Formula  Space group  Method  Density of states at the Fermi level [per eV per atom]
copper manganese selenide CuMnSe$_4$  P2$_1$/c  r²SCAN  0.33
zirconium aluminum silicide Zr$_2$AlSi$_3$  Amm2  r²SCAN  0.25
lanthanum yttrium selenide La$_3$Y$_2$Se$_6$  R$\bar{3}$m  r2SCAN+rVV10  0.39
NaAg2IrBr8  P-1  r2SCAN+rVV10  0.23
strontium gold zinc silicide Sr$_2$Au$_6$ZnSi  R$\bar{3}$m  r²SCAN  0.35
hafnium nickel phosphide Hf$_4$NiP  P4/mcc  r²SCAN  0.74
La2Ni2Pd5In  P4/mbm  r²SCAN  0.40
Ti-Mo-Al compound Ti$_3$MoAl  Cmcm  r²SCAN  0.96
titanium gallium arsenide Ti$_{10}$Ga$_3$As$_3$  P$\bar{6}$2m  r²SCAN  0.55
Ca2Cu17  R-3m  r²SCAN  0.31
Ba-Cu-Ga compound BaCuGa  P2$_1$3  r²SCAN  0.24
HoRh3B  Pm-3m  r²SCAN  0.62
Ag-Ga compound Ag$_5$Ga$_7$  C2/m  r²SCAN  0.31
Fe-Ni-Pd compound Fe$_4$Ni$_7$Pd  P$\bar{1}$  r²SCAN  0.72
ThCu2In  P63/mmc  r²SCAN  0.58
lanthanum platinum telluride La$_3$PtTe$_2$  I4/mmm  r2SCAN+rVV10  0.97